When MgMnRh$_2$ in P4/mmm, no. 123 is calculated with r2SCAN, the net magnetic moment is 0.00 μB/atom. We ran PBE on Ti$_3$Co$_5$Al$_3$ in P3m1, no. 156 and found that its net magnetic moment is 0.00 μB/atom. We ran r2SCAN+rVV10 on Li$_3$CuS$_2$ in Ibam, no. 72 and found that its net magnetic moment is 0.00 μB/atom. When GdAl$_2$Si$_2$ in P-3m1, no. 164 is calculated with r2SCAN (remark: the magnetic order is undecided), the net magnetic moment is 1.44 μB/atom.